Calculations on U2Zr (P6/mmm) with DFT (PBEsol) yield a cell volume V of 59.12 Å³ and a number of atoms in the cell of 3.
With r2SCAN meta-GGA, we obtain for Ta4Rh (I4/m) a unit cell volume (Z = 2) of 171.3 Å³ and a volume per atom of 17.13 Å³.
Calculations on 8H-ZnS with PET-OMat-S (machine-learned potential) yield a cell volume (16 atoms) of 323.3 Å³.
With PET-MAD-S 1.6+D3(BJ) (machine-learned potential), we obtain for PdO2 (P-3m1) a cell volume (Z = 1) of 33.37 Å³.
Calculations on alpha-Mg2V2O7 (P21/c) with r2SCANh yield a unit cell volume of 510.4 Å³, a number of formula units Z of 4 and a volume per atom of 11.60 Å³.
Calculations on AuO2 (Fd-3m) with DFT (PBEsol) yield a cell volume V (Z = 16) of 773.5 Å³.
With HSE06 hybrid DFT, we obtain for Li6PO5I (F-43m) a cell volume (52 atoms) of 592.5 Å³.
Calculations on CoPd2 (P63/mmc) with r2SCAN meta-GGA yield a volume of the conventional unit cell of 83.28 Å³ and a number of atoms in the cell of 6.
With r2SCAN meta-GGA, we obtain for BaZnB2O5 (C2) a unit-cell volume of 236.9 Å³, a number of atoms in the cell of 18 and a volume per atom of 13.16 Å³.
Calculations on Zn4TeSe2S (I-42m) with r2SCAN meta-GGA yield a unit cell volume of 371.4 Å³, a number of formula units Z of 2 and a volume per atom of 23.21 Å³.
With HSE06 hybrid DFT, we obtain for Pt3Ni5 (I-4m2) (remark: doubtful: the cell isn't fully relaxed) a volume of the unit cell (16 atoms) of 209.5 Å³.
Calculations on Ac2RuO6 (P212121) with r2SCAN meta-GGA yield a conventional cell volume (36 atoms) of 556.2 Å³ and a volume per atom of 15.45 Å³.